First-principles data

Rh3PdSn2 (space group Pmc2_1) by DFT-r2SCAN → optical reflectivity R at 450 nm 51 %, optical reflectivity R at 550 nm 54 %, optical reflectivity R at 633 nm 57 %, optical reflectivity R at 650 nm 58 %
wollastonite (CaSiO3) (space group P-1), O vacancy, site 2i at 0.24 0.63 0.52 by DD-RSH-CAM → (2+/0) defect level above the top of the valence band 4.90 eV, (2+/0) defect level below the bottom of the conduction band 4.16 eV, acceptor ionization energy (0/−) 8.47 eV, (0/−) defect level below the bottom of the conduction band 0.58 eV
V3GaO8 (space group Cm), -3.6% uniaxial strain along [010], other dimensions held by PBEsol+DMFT → max. long-lived d moment (PM state) 0.962 μ_B, largest instantaneous d-shell magnetic moment 1.693 μ_B
scandium oxybromide (space group Pmmn) by r²SCAN+rVV10 → principal component of the electric field gradient at the scandium site 2.55 ×10²¹ V/m², (V_xx − V_yy)/V_zz at the Sc site 0.72, Sc quadrupolar coupling magnitude 13.6 MHz, highest ν_NQR(Sc) 2.75 MHz, principal component of the electric field gradient at the oxygen site 0.25 ×10²¹ V/m², (V_xx − V_yy)/V_zz at the O site 0.87
Ta3C (space group C2/m) by DFT-r2SCAN → formation energy from the elements -0.4 eV per atom
La2Rh3Ge (space group R-3m), -4.5% biaxial strain in the (0001) plane by DFT-r2SCAN → wavenumber of the lowest-lying optical phonon at the Brillouin zone centre (negative if imaginary) 61.49 cm⁻¹
ThPo2I2 (space group C2/m) by r²SCAN+rVV10 → volume per atom 41 Å³/atom
C6H20FeN14O8 (space group P-1) by r²SCAN+rVV10 → saturation magnetisation μ_0M_s 0.10 T
Y4ZnGa3 (space group Imm2) by DFT-r2SCAN → density of states at the Fermi level 0.58 per eV per atom
Ba2SnO4 (space group Fmmm), on the lattice of Sr2SnO4 by DFT-HSE06 → calculated energy gap 5.1 eV
Fd-3m MgAl2O4(100) on I-42d MgGeAs2(100) by r²SCAN+rVV10 with HSE06 band edges → VBO (MgAl2O4 relative to MgGeAs2) -3.79 eV, CBO (MgAl2O4 relative to MgGeAs2) 1.97 eV
Ga2TeSe2 (space group Cc) by r²SCAN+rVV10 → calculated energy gap 0.7 eV
Er5Ge3N(10-12) slab (space group P6_3/mcm) by DFT-r2SCAN → E_surf 1.4 J/m²
ZnGa2Se3S (space group P1) by DFT-r2SCAN → elastic constant C44 39.8 GPa, elastic constant C55 39.9 GPa, elastic constant C66 39.1 GPa, elastic constant C14 0.4 GPa, elastic constant C15 -3.3 GPa, elastic constant C16 2.8 GPa
SrLaSe2F (space group P4/nmm) by r²SCAN+rVV10 → average QTAIM charge of Sr 1.65 e, average QTAIM charge of La 1.81 e, average QTAIM charge of Se -1.29 e, average QTAIM charge of F -0.87 e
Y3Ni2Rh7 (space group R-3m) by DFT-r2SCAN → principal component of the electric field gradient at the nickel site 1.64 ×10²¹ V/m², (V_xx − V_yy)/V_zz at the Ni site 0.00, Ni quadrupolar coupling magnitude 6.42 MHz, highest ν_NQR(Ni) 3.21 MHz
K6OCl4 (space group R-3c) by r²SCAN+rVV10 shifted to the HSE06 gap → n(0) 1.57, high-frequency dielectric constant ε_∞ 2.46, real part of the complex refractive index at 589 nm 1.59, Δn(λ → ∞) 0.002, Δn at 589 nm 0.002, Abbe's number 33
NiMnSbO6 (space group P-31c) by r²SCAN+U → K_0 160 GPa
Sr2ZnHfS5 (space group Cmc2_1) by HSE06 + SOC → undoped Seebeck coefficient at 900 K in the density-of-states scattering model -816 μV K⁻¹
Al9CrO12(BO3)2 (space group P1) by r²SCAN+U shifted to the HSE06 gap → n(589 nm) nearly ⊥ ab 1.60, principal refractive index at 589 nm (11° from b) 1.61, principal refractive index at 589 nm (14° from a) 1.63
GdCuO2 (space group R-3m) by DFT-r2SCAN → Gd c-axis RMS displacement at 298 K 0.115 Å, 298 K rms displacement ⟨u_⊥c²⟩^(1/2) of gadolinium atoms 0.064 Å, Cu c-axis RMS displacement at 298 K 0.073 Å, 298 K rms displacement ⟨u_⊥c²⟩^(1/2) of copper atoms 0.128 Å, O c-axis RMS displacement at 298 K 0.077 Å, 298 K rms displacement ⟨u_⊥c²⟩^(1/2) of oxygen atoms 0.089 Å
hexahydroborite (Ca[B(OH)4]2·2H2O), conduction electrons by HSE06 + SOC → (S²σ/τ)_max at T = 300 K 3.1 ×10¹⁰ W/(m K² s), (S²σ/τ)_max at T = 600 K 8.5 ×10¹⁰ W/(m K² s), (S²σ/τ)_max at T = 900 K 16 ×10¹⁰ W/(m K² s)
ordered In0.75Al0.25Sb (space group Pm) by r²SCAN+D3(BJ) → calculated energy gap 0.6 eV
Ag5ZnF8 (space group I-4) by DFT-r2SCAN → electron effective mass m* 9.20 m_e